First-principles data

monoclinic Cl₁₂Mn₅Na₂ [C2/m, no. 12] was studied in r2SCAN+U+rVV10, where its ρ equals 2.69 g cm⁻³. Within r2SCAN, orthorhombic ErGaO₃ [Cmcm, no. 63] is found to have a cell volume per atom of 10.6 Å^3/atom. Within G0W0 with spin-orbit coupling, scheelite-type barium tungstate is found to have a calculated Eg of 7.22 eV. CoSCl6 [R-3] was studied in r2SCAN, where its E_f equals -0.38 eV/atom. Within HSE06, orthorhombic Cl₁₃Cu₂Rb₃Sn₂ [Pmm2, no. 25] is found to have a calculated direct band gap of 1.23 eV. Within r2SCAN, cubic Fe₄YZr [F-43m, no. 216] is found to have a ρ of 7.09 g cm⁻³, a formation energy with respect to competing phases of 34 meV/atom, an atomization energy per atom of 4.82 eV/atom and a DOS at the Fermi level of 0.31 per eV per atom. Within r2SCAN, K2CoMnS4 [Fddd] is found to have a cell volume per atom of 24.5 Å^3/atom. trigonal ordered Sc₀.₅Al₀.₅N [P3m1, no. 156] ((0001) plane strained biaxially by -4.5%) was studied in LDA (remark: doubtful), where its electron effective mass equals 0.85 m_e. A neutral germanium-site vacancy (site 2 of 2) in tetragonal ordered Hf₀.₅Zr₀.₅GeO₄ [I-4, no. 82] (simulation box of 24 atoms) was studied in HSE06@PBE, where its calculated largest gap near EF equals 3.586 eV, its calculated occupied-unoccupied gap equals 1.883 eV, its net μ_spin per cell equals 4 μ_B and its maximum local spin moment equals 0.424 μ_B. Within r2SCAN, Sr3Rh(CN)3 [P63/m] is found to have a ρ of 3.97 g cm⁻³, a formation energy with respect to competing phases of -46 meV/atom and an atomization energy per atom of 5.54 eV/atom. Within PBE+D3(BJ), a sheet of 1T'-molybdenum ditelluride (2-layer-thick film) is found to have a cleaving energy of 0.61 J/m2. Within PBEsol, vacancy-ordered double perovskite cesium tellurium chloride ((001) plane strained biaxially by +2%) is found to have a total (electronic + ionic) dielectric constant of 7.9. Within PBE, orthorhombic PtRb₂S₂ [Immm, no. 71] is found to have an E_f of -0.92 eV/atom. Within r2SCAN, Sr2Cu2O5 [Pbam] is found to have an E_f of -1.76 eV/atom. Within PBEsol, Mg3P2 [P-3m1] (+1% biaxial strain in the (0001) plane) is found to have a total (electronic + ionic) dielectric constant of 22.0. Within PBEsol, cubic osmium monosilicide [P2₁3, no. 198] (cell parameters taken from CoSi) is found to have a lowest ω_opt(Γ) (< 0 if imaginary) of 170.6 1/cm. Al2Se3 [Cc] was studied in the Wannier-Mott model (on r2SCAN's masses and permittivity), where its a_exc (Wannier-Mott) equals 16.9 Å and its Wannier-Mott exciton binding energy equals 0.076 eV. Within r2SCAN, Zr3Ni2S2 [I4/mmm] is found to have a ρ of 6.47 g cm⁻³, an atomization energy per atom of 5.60 eV/atom and a DOS at the Fermi level of 0.579 per eV per atom. Within r2SCAN+rVV10, from the Fermi surface, La2RuI [R-3m] is found to have a mean free-carrier plasma frequency ωpl of 3.08 eV. Within r2SCAN+rVV10, rhombohedral As₂Au₃K₃ [R-3m, no. 166] is found to have a cell volume per atom of 26.8 Å^3/atom. cubic CsH₃Sr [Pm-3m, no. 221] was studied in r2SCAN, where its E_f equals -0.48 eV/atom. orthorhombic Bi₂IPt [Pmma, no. 51] was studied in r2SCAN, where its ρ equals 10.13 g cm⁻³, its formation energy with respect to competing phases equals 234 meV/atom, its atomization energy per atom equals 3.00 eV/atom and its DOS at the Fermi level equals 0.60 per eV per atom. YMgZn2 [Fm-3m] was studied in PBEsol, harmonic, where its lowest non-acoustic phonon frequency at Γ using the PBEsol functional (negative values denote imaginary modes) equals 122 1/cm, its GGA-PBEsol frequency of the top Gamma-point phonon excluding the LO shift equals 225 1/cm, its lowest phonon frequency at cell-doubling q-points (PBEsol, negative if imaginary) equals 61 1/cm, its most negative phonon frequency (PBEsol, 0 if no imaginary modes) equals 0 1/cm, its upper edge of the PBEsol phonon spectrum equals 240 1/cm and its ⟨ωph⟩ from PBEsol equals 150 1/cm. Within r2SCAN, orthorhombic BiCs₂H₂Tl [Imm2, no. 44] (gap: own, wavelength: 589, thickness: 500) is found to have a calculated absorption onset offset E_onset − Eg of 0.13 eV, a calculated Kane energy EP of the lowest direct interband transition of 0.24 eV, a polarization anisotropy of the absorption onset of 0.47 eV, an optical absorption coefficient α at 589 nm of 21.85 per μm, a theoretical maximum solar cell efficiency for a film 500 nm thick of 23.8 % and a refractive index at a wavelength of 589 nm of 2.56.